Computed values

Within DFT (r2SCAN), Ga6PSb5 in C2 is found to have a conventional cell volume (24 atoms) of 652.8 Å³.
Within DFT (r2SCAN), the strontium thorium copper silicide Sr2Th2Cu4Si in P-3m1 is found to have a unit cell volume (9 atoms) of 237.9 Å³ and a volume per atom of 26.43 Å³.